calciotantite (Ta4CaO11)
functional: RPBE
electronic permittivity: 5.14

tetragonal SnRhNiLaAs [P4/nmm]
functional: DFT (r2SCAN)
unscreened plasma energy of free electrons: 4.44 eV
least unscreened plasma energy over polarisations: 3.87 eV
lowest plasmon: 14.52 eV
sunlight absorbed by an opaque piece: 46 %
daylight through a 10 nm film: 35 %
width of hyperbolic range: 0.00 eV